Calculated properties

HISS predicts that intermetallic VMo5 in #65 has a calculated E_gap of 0.00 eV. SCAN+rVV10 gives palladium selenide (PdSe2) in #164 (fixed PdTe2 cell) an electronic density of states near the Fermi level (within about 0.2 eV) of 0.448 states/eV per atom and an average Fermi velocity of 4.126 10⁵ m/s. r2SCAN+D3(BJ) predicts that rhombohedral Sb2Te3 in #166 (+1.2% shear, axes [11-20] and [0001]) has a strain energy E_s of 0.306 meV atom⁻¹ and a shearing stress of 0.250 GPa. r2SCAN with spin–orbit coupling gives hodgkinsonite (Zn2MnSiO6H2) a MAE/V of 0.033 MJ/m³ and a magnetocrystalline anisotropy (MCA) of 0.026 meV per magnetic atom. HSE predicts that double perovskite LaNaCs2Cl6 has an ε_inf of 2.61, a refractive index (RI) of 1.62, a Δn of 0.000, a reflectance R (hν < E_g) of 0.055 and an electronic contribution to the polarizability of 27.0 Å³ per formula unit. r²SCAN gives holmium selenide (HoSe2) in #129 an atomic volume of 22.5 Å^3/atom. r²SCAN gives copper tin oxide (Cu3SnO4) in #8 an atomic volume of 12.7 Å^3/atom. r2SCAN with HSE06 band edges predicts that the V3Pd/GaP(110) metal-semiconductor junction (remark: this method failed its lab check) has a φ_Bn of 0.95 eV and a φ_Bp of 1.28 eV. r2SCAN with spin–orbit coupling predicts that RbGeVSe3 in #11 has a μ_orb of V (spins ∥ b) of -0.018 μ_B. r²SCAN gives calcium germanide (CaGe3) in #139 a mass per unit volume of 5.15 g/cm^3, a formation energy ΔE_cp relative to the most competing phases of 164 meV atom⁻¹, an energy of cohesion of 3.69 eV per atom and a N(E_F) of 0.37 per eV per atom. r²SCAN gives InGeNbO6 in #102 (T = 300 K) a percentage ratio of third-order to harmonic forces under classical thermal sampling of 13, a percent of heat-carrying phonon scattering due to four-phonon processes of 4 and a tunnelling contribution as a percentage of thermal conductivity of 6. r2SCAN with spin–orbit coupling predicts that p-type carriers in magnesium titanium tantalum nitride (Mg2TiTa2N6) in #12 (remark: The undoped crystal's own electrons and holes change the coefficient by 10 μV/K or more up to 10¹⁸ per cm³ at 900 K, and the second set's often at heavier doping and lower temperature too. Those values hang on the gap, and on giving electrons and holes the same relaxation time. r2SCAN usually makes a gap too narrow. HSE06 gives these bands a gap of 1.65 eV) has a maximum PF/τ at 300 K of 23 ×10¹⁰ W/(m K² s), a maximum PF/τ at 600 K of 58 ×10¹⁰ W/(m K² s) and a maximum PF/τ at 900 K of 90 ×10¹⁰ W/(m K² s).